DFT results

## Ba2Sr6Mg (space group Immm)
r2SCAN results
Sr–neighbour distance averaged over the 14 closest atoms: 4.385 Å